Simulation summary

r²SCAN+rVV10, quasi-harmonic to first order, at constant pressure, with the electrons' part, if any run on C15 lanthanum dialuminide (LaAl2) finished: heat capacity at constant pressure at 300 K (r2SCAN) = 72.0 J/(mol K); vs measured: heat capacity 73.71 J/(mol K) (298 K)
r²SCAN, quasi-harmonic to first order, at constant pressure, with the electrons' part, if any run on full-Heusler Fe₂TiSi finished: heat capacity at constant pressure at 300 K (r2SCAN) = 84.8 J/(mol K)
r²SCAN, quasi-harmonic to first order, at constant pressure, with the electrons' part, if any run on TaNi₄Al₃ (R3̄m, no. 166) finished: heat capacity at constant pressure at 300 K (r2SCAN) = 188.8 J/(mol K)
r²SCAN, quasi-harmonic to first order, at constant pressure, with the electrons' part, if any run on VO (vanadium monoxide) (Pmmn, no. 59) finished: heat capacity at constant pressure at 300 K (r2SCAN) = 39.8 J/(mol K); vs measured: VO (Fm-3m): heat capacity 45.4 J/(mol K) (298 K)
r²SCAN, quasi-harmonic to first order, at constant pressure, with the electrons' part, if any run on Mg₃TiNi₈Ge₄ (Pm3̄m, no. 221) finished: heat capacity at constant pressure at 300 K (r2SCAN) = 394 J/(mol K)
r²SCAN, quasi-harmonic to first order, at constant pressure, with the electrons' part, if any run on ordered Sr₀.₂₅Ca₀.₇₅SnO₃ (Pm, no. 6) finished: heat capacity at constant pressure at 300 K (r2SCAN) = 100.5 J/(mol K)
r²SCAN, quasi-harmonic to first order, at constant pressure, with the electrons' part, if any run on YCoNi (Imma) finished: heat capacity at constant pressure at 300 K (r2SCAN) = 74.1 J/(mol K)
r²SCAN, quasi-harmonic to first order, at constant pressure, with the electrons' part, if any run on AlBS₃ (P6₃, no. 173) finished: heat capacity at constant pressure at 300 K (r2SCAN) = 96.0 J/(mol K)
r²SCAN+rVV10, quasi-harmonic to first order, at constant pressure, with the electrons' part, if any run on Ge₃AsP₂ (C2/m, no. 12) finished: heat capacity at constant pressure at 300 K (r2SCAN) = 134.4 J/(mol K)
r²SCAN, quasi-harmonic to first order, at constant pressure, with the electrons' part, if any run on ScPdZn (Pnma, no. 62) finished: heat capacity at constant pressure at 300 K (r2SCAN) = 73.8 J/(mol K)
r²SCAN, quasi-harmonic to first order, at constant pressure, with the electrons' part, if any run on Sr₄Re₆O₁₉ (I23, no. 197) finished: heat capacity at constant pressure at 300 K (r2SCAN) = 566 J/(mol K)
r²SCAN, quasi-harmonic to first order, at constant pressure, with the electrons' part, if any run on sodalite-type tetracalcium trialuminate (Ca4Al6O13) finished: heat capacity at constant pressure at 300 K (r2SCAN) = 400 J/(mol K)